Computed values

Within r2SCAN, harmonic, HfNiH3 [Cmcm] is found to have a r2SCAN ratio of the top to the bottom of the first phonon gap (1 if gapless) of 3.4, a maximum phonon wavenumber at the r2SCAN level of 1370 cm⁻¹, a r2SCAN wavenumber of the lowest Γ-point optical phonon (negative when imaginary) of 94 cm⁻¹, an average vibrational frequency of Ni (r2SCAN) of 181 cm⁻¹, a one-dimensional root-mean-square displacement of nickel at 298 K from r2SCAN of 0.076 Å and a one-dimensional root-mean-square displacement of nickel at 0 K from r2SCAN of 0.0422 Å.